First-principles data

formula, symmetry, case, functional, remark, result
CaCuBi, -, "(110) film, about 9 Å thick", DFT (LDA), -, EA 3.04 eV
stannite-type Cu2HgSnSe4, -, T = 300 K, DFT (r2SCAN), -, κ_L 1.8 W m⁻¹ K⁻¹; isotopically pure lattice thermal conductivity 1.8 W m⁻¹ K⁻¹; phonon thermal conductivity for a grain size of 100 nm 1.0 W m⁻¹ K⁻¹; lattice thermal diffusivity 1.1 mm²/s; heat capacity at constant volume (C_v) 1.62 MJ/(m³ K); anharmonic phonon line width in % of frequency (heat-capacity-weighted average) 5.4
WFeB, No. 62, "double counting: fixed, kelvin: 600", r²SCAN+DMFT at 600 K with a fixed double counting, -, "magnetic-ion character at the poorer band edge in DMFT, set to 0 if gapless or if a wide band determines the gap 0.00 %"
LaGdN2, No. 166, -, DFT (r2SCAN), -, antiferromagnetic-to-paramagnetic transition temperature 15 K; mean-field estimate of the ordering temperature 25 K; T_CW 25 K; spin wave (SW) bandwidth W_SW 2.8 meV
Nb3SeI3Br4, No. 156, -, r²SCAN+rVV10, -, phonon cutoff frequency 325 cm⁻¹; maximum longitudinal phonon frequency at the Gamma point 324 cm⁻¹; average phonon frequency 146 cm⁻¹; θ_D (from mean phonon frequency) 281 K; largest frequency gap in the phonon band structure 34 cm⁻¹; ZPVE 27.2 meV atom⁻¹
I-4 Ni3P(100) on Pnnm RuAs2(101), -, -, r²SCAN+rVV10, this method failed a lab check: work of separation, work of interfacial separation 2.94 J/m²
AlGaSb2O8, P2, -0.5% biaxial strain in the (001) plane, DD-r²SCANH, -, computed electronic band gap 4.97 eV
CrNi5Zn4, No. 123, -, DFT (r2SCAN), "metallic, and in good metals electrons carry most of the heat", B/G 2.17; speed of longitudinal sound waves 5.59 km s⁻¹; shear wave velocity 2.99 km s⁻¹; average sound velocity 3.33 km s⁻¹; Debye characteristic temperature 438 K; amorphous limit of the lattice thermal conductivity 1.3 W m⁻¹ K⁻¹